Simulation summary

Li3NbSe4 (No. 31)
functional: r2SCAN+rVV10
E above hull: 59 meV atom⁻¹
cohesive energy: 3.94 eV per atom
ρ: 3.60 g cm⁻³

NaCr3S5 (No. 12)
functional: r2SCAN
E above hull: 18 meV atom⁻¹
cohesive energy: 4.05 eV per atom
ρ: 3.37 g cm⁻³

CoGeSe (No. 4)
functional: r2SCAN
E above hull: 56 meV atom⁻¹
cohesive energy: 3.94 eV per atom
ρ: 7.38 g cm⁻³

Zn2ScAsO6 (No. 15)
functional: r2SCAN
E above hull: 70 meV atom⁻¹
cohesive energy: 4.76 eV per atom
ρ: 5.22 g cm⁻³